Simulation summary

1. Sr2CaLaNi8 [R3m], at 4 GPa: r2SCAN change in volume -3.848 %
2. dilithium peroxide [#136], under 3 GPa pressure: r2SCAN change in volume -5.524 %
3. wurtzite magnesium telluride, under 3 GPa pressure: r2SCAN change in volume -6.647 %
4. Ge₇Si₆C₃ [#160], under 12 GPa pressure: r2SCAN change in volume -9.685 %